DFT results

Calculations on the (010) surface plane of ZrCoAs (zirconium cobalt arsenide) (space group Pnma) with RPBE yield an adsorption energy of CO by RPBE of -2.17 eV.

With RPBE, we obtain for the (310) surface of Pd4CuAl (space group C2/m) an adsorption energy of CO by RPBE of -1.21 eV.